Computed values

formula	space group	theory	result
CuMnTi2	P4/mmm	r2SCAN	optical reflectivity R at 450 nm 46 %; optical reflectivity R at 550 nm 47 %; optical reflectivity R at 633 nm 53 %; optical reflectivity R at 650 nm 55 %
HfAg2Rb2O4	C222	PBEsol	electron band mass 0.41 m₀
Suzuki phase MgLi6Br8	-	r2SCAN	mass density 3.55 g/cm3; decomposition energy ΔE_d (compound minus competing phases) 2 meV/atom; crystal binding energy relative to isolated atoms 3.19 eV/atom
ScHfAg6	Pmm2	r2SCAN	electric field gradient V_zz at Sc 0.99 ×10²¹ V/m²; η of the EFG at Sc 0.22; unsigned quadrupole coupling constant (QCC) of Sc 5.28 MHz; highest NQR transition frequency for Sc 1.13 MHz; electric field gradient V_zz at Hf 6.66 ×10²¹ V/m²; η of the EFG at Hf 0.63